Computed values

[r²SCAN and r²SCAN+rVV10] LaKGeSe4 (space group P2_1, #4): maximum Pockels coefficient r_max = 3.79 pm/V, maximum n³r = 52.8 pm/V, maximum electro-optic figure of merit n³r/ε (ε along the field) = 4.09 pm/V
[r²SCAN+rVV10] stibnite (Sb2S3): maximum Pockels coefficient r_max = 0.00 pm/V, maximum n³r = 0.00 pm/V, maximum electro-optic figure of merit n³r/ε (ε along the field) = 0.00 pm/V
[r²SCAN and r²SCAN+rVV10] AlPS4 (space group P222): maximum Pockels coefficient r_max = 0.39 pm/V, maximum n³r = 2.82 pm/V, maximum electro-optic figure of merit n³r/ε (ε along the field) = 0.52 pm/V
[r2SCAN] lutetium yttrium oxide (Lu3Y5O12) (space group P1, #1): maximum Pockels coefficient r_max = 0.21 pm/V, maximum n³r = 1.58 pm/V, maximum electro-optic figure of merit n³r/ε (ε along the field) = 0.12 pm/V
[r2SCAN] stillwellite-type SrBPO5: maximum Pockels coefficient r_max = 0.36 pm/V, maximum n³r = 1.60 pm/V, maximum electro-optic figure of merit n³r/ε (ε along the field) = 0.21 pm/V
[r2SCAN] Y2P4O13 (space group C222_1, #20): maximum Pockels coefficient r_max = 0.05 pm/V, maximum n³r = 0.22 pm/V, maximum electro-optic figure of merit n³r/ε (ε along the field) = 0.03 pm/V
[r2SCAN] In2MgGeN4 (space group I-42m, #121): maximum Pockels coefficient r_max = 1.20 pm/V, maximum n³r = 17.7 pm/V, maximum electro-optic figure of merit n³r/ε (ε along the field) = 1.62 pm/V
[r2SCAN] ordered CuAlTe0.5S1.5 (space group C2, #5): maximum Pockels coefficient r_max = 1.45 pm/V, maximum n³r = 25.5 pm/V, maximum electro-optic figure of merit n³r/ε (ε along the field) = 2.84 pm/V
[r2SCAN] bismuth copper platinum sulfide (BiCuPtS3) (space group P2_12_12_1, #19): maximum Pockels coefficient r_max = 3.76 pm/V, maximum n³r = 261 pm/V, maximum electro-optic figure of merit n³r/ε (ε along the field) = 8.66 pm/V
[r²SCAN and r²SCAN+rVV10] Hg2GeSe4 (space group I-4, #82): maximum Pockels coefficient r_max = 11.0 pm/V, maximum n³r = 329 pm/V, maximum electro-optic figure of merit n³r/ε (ε along the field) = 16.9 pm/V
[r2SCAN] AgBSe2 (space group I-42d, #122): maximum Pockels coefficient r_max = 2.85 pm/V, maximum n³r = 64.2 pm/V, maximum electro-optic figure of merit n³r/ε (ε along the field) = 6.07 pm/V
[r2SCAN] calcium gallium oxide (Ca5Ga6O14) (space group Cmc2_1, #36): maximum Pockels coefficient r_max = 0.56 pm/V, maximum n³r = 3.25 pm/V, maximum electro-optic figure of merit n³r/ε (ε along the field) = 0.28 pm/V
[r²SCAN and r²SCAN+rVV10] GaInZnTe2Se2 (space group C2, #5): maximum Pockels coefficient r_max = 5.90 pm/V, maximum n³r = 129 pm/V, maximum electro-optic figure of merit n³r/ε (ε along the field) = 12.0 pm/V
[r2SCAN] N-melilite (Y2Si3O3N4): maximum Pockels coefficient r_max = 0.96 pm/V, maximum n³r = 8.21 pm/V, maximum electro-optic figure of merit n³r/ε (ε along the field) = 0.68 pm/V
[r2SCAN] SrTiGe2O7 (space group C2): maximum Pockels coefficient r_max = 7.01 pm/V, maximum n³r = 53.7 pm/V, maximum electro-optic figure of merit n³r/ε (ε along the field) = 3.76 pm/V
[r2SCAN] Ru-In compound RuIn3 (space group P4_2/mnm, #136): maximum Pockels coefficient r_max = 0.00 pm/V, maximum n³r = 0.00 pm/V, maximum electro-optic figure of merit n³r/ε (ε along the field) = 0.00 pm/V